First-principles data

[r²SCAN+D4] trigonal Ge₄Te₅ [No. 164]: volume of the conventional unit cell = 246.4 Å³, number of formula units Z = 1, volume per atom = 27.38 Å³
[PET-OMAD-S (machine-learned potential)] tetragonal BaLi₂HfSe₄ [No. 121]: volume of the conventional unit cell = 421.2 Å³, number of formula units Z = 2
[LDA] tetragonal Li₂FeNiO₄ [No. 119]: volume of the conventional unit cell (16 atoms) = 123.5 Å³, volume per atom = 7.717 Å³
[PBE] orthorhombic Co₂NiSi₆ [No. 71]: volume of the conventional unit cell = 232.6 Å³, number of formula units Z = 2
[r²SCAN] orthorhombic V₃B₄ [No. 71]: volume of the conventional unit cell (Z = 2) = 118.2 Å³, volume per atom = 8.440 Å³
[HSE12s] hexagonal Nb₃Pd₂Al₃ [No. 189]: volume of the conventional unit cell (8 atoms) = 133.5 Å³
[revPBE+D3(BJ)] trigonal ordered K₀.₅Rb₀.₅AlGeO₄ [No. 143]: volume of the conventional unit cell = 221.8 Å³, number of atoms in the cell = 14, volume per atom = 15.85 Å³
[r²SCAN+U] NiTeO3 [R-3]: volume of the conventional unit cell (hexagonal axes) = 455.7 Å³, number of formula units Z = 6
[PBE] monoclinic Hf₅N₅S₂ [No. 12]: volume of the conventional unit cell = 346.7 Å³, number of formula units Z = 2
[r²SCAN+rVV10] cubic La₃PbC [No. 221]: volume of the conventional unit cell (5 atoms) = 141.8 Å³
[r²SCAN] Ba2NdZn6 [Imma]: volume of the conventional unit cell (Z = 4) = 909.7 Å³, volume per atom = 25.27 Å³
[PBEsol] monoclinic AuO [No. 14]: volume of the conventional unit cell = 115.9 Å³, number of atoms in the cell = 8
[SevenNet-0 (machine-learned potential)] ScPO3 [R3m]: volume of the conventional unit cell (hexagonal axes) = 217.1 Å³, number of atoms in the cell = 15, volume per atom = 14.47 Å³
[PBEsol] Ge4S2SeTe [R3m] (remark: doubtful: it relaxed to a cell whose proportions differ from the given one's by over 8%): volume of the conventional unit cell (hexagonal axes) = 516.8 Å³, number of formula units Z = 3
[PBEsol] tetragonal Ta₂W₂Al [No. 139]: volume of the conventional unit cell = 163.5 Å³, number of formula units Z = 2, volume per atom = 16.35 Å³
[PBE+U] orthorhombic EuOs₂B₂ [No. 70]: volume of the conventional unit cell (40 atoms) = 616.8 Å³, volume per atom = 15.42 Å³
[r²SCAN] Na2NiAlF7 [Imma]: volume of the conventional unit cell = 514.5 Å³, number of atoms in the cell = 44, volume per atom = 11.69 Å³
[LDA] tetragonal Pb₂HfTiO₆ [No. 99]: volume of the conventional unit cell = 129.2 Å³, number of formula units Z = 1, volume per atom = 12.92 Å³
[r²SCAN] cubic Li₂AgAl [No. 216]: volume of the conventional unit cell = 246.8 Å³, number of atoms in the cell = 16, volume per atom = 15.43 Å³
[vdW-DF2] cubic ordered Zn₀.₂₅Cd₀.₇₅O [No. 215]: volume of the conventional unit cell = 133.5 Å³, number of atoms in the cell = 8
[PBEsol] orthorhombic PbSi₂Ge₂O₉ [No. 40]: volume of the conventional unit cell = 720.0 Å³, number of formula units Z = 4, volume per atom = 12.86 Å³
[r²SCAN] rhombohedral Cu₂Be₃B [No. 166]: volume of the conventional unit cell (hexagonal axes) = 149.9 Å³, number of formula units Z = 3, volume per atom = 8.330 Å³
[r²SCAN] tetragonal Hf₂TlH [No. 129]: volume of the conventional unit cell = 145.7 Å³, number of formula units Z = 2
[r²SCAN] CsPb(BF4)3 [Cm]: volume of the conventional unit cell = 552.2 Å³, number of atoms in the cell = 34